At the DFT (PBEsol) level, L12 AgPt3 shows a unit-cell volume (Z = 1) of 61.14 Å³.
At the DFT (PBEsol) level, Ni5V (P-62m, No. 189) shows a unit-cell volume of 63.70 Å³ and a number of formula units Z of 1.